First-principles data

r²SCAN gives Ti4FeSb2 in I4/mcm a total spin moment per formula unit of 0.00 μB.
r²SCAN+U predicts that ScWO4 in P21/c has a total spin moment per formula unit of 0.00 μB.
PBE+U gives Eu5B4P6 in P4/mbm (remark: another spin order may be lower) a total spin moment per formula unit of 34.82 μB.
r²SCAN gives Li2NpSnSe4 in P2/m a total spin moment per formula unit of 0.00 μB.
r²SCAN+rVV10 gives FeGa2Te4 in I-4 a total spin moment per formula unit of 0.00 μB.
r²SCAN predicts that Cu2Sb-type manganese aluminum germanide in P4/nmm has a total spin moment per formula unit of 2.23 μB.
r²SCAN gives BiScO4 in Cmmm a total spin moment per formula unit of 0.00 μB.
PBE gives Ti3Os2Cu2 in I4/mmm a total spin moment per formula unit of 0.00 μB.
r²SCAN predicts that PrMg3Zn4 in P4/mmm (remark: 4f moments left out) has a total spin moment per formula unit of 0.00 μB.
r²SCAN+rVV10 predicts that stannous chlorophosphate in P-1 has a total spin moment per formula unit of 0.00 μB.
r²SCAN+U predicts that 1:2 ordered perovskite barium cobalt niobate has a total spin moment per formula unit of 0.00 μB.
r²SCAN+rVV10 gives Ba4Ge2Te3 in F-43m a total spin moment per formula unit of 0.00 μB.